With r2SCAN meta-GGA, we obtain for rhombohedral Hg$_2$S$_5$SeZn$_4$ (R3m, #160) (+1% biaxial strain in the (0001) plane) a lowest optical phonon frequency at Γ (imaginary shown as negative) of 20.86 cm^-1. Calculations on antisite In on the Al sublattice (In$_\text{Al}$) in monoclinic ordered In$_{0.25}$Al$_{0.75}$N (Cm, #8) (site 2a at 0.75 0 0.09, in equilibrium with the phases into which the crystal would decompose) with r²SCAN with HSE06 band edges yield a defect formation energy at mid-gap of -0.01 eV. Calculations on monoclinic FeIrO$_4$ (P2/c, #13) with r2SCAN meta-GGA yield a bulk modulus B$_0$ of 187 GPa. With r²SCAN+SOC, we obtain for hexagonal Cr$_3$FrSe$_3$ (P6$_3$/m, #176) a magnetic anisotropy constant K of -0.58 MJ/m³ and a magneto-crystalline anisotropy energy E$_{MCA}$ of -0.23 meV per magnetic atom.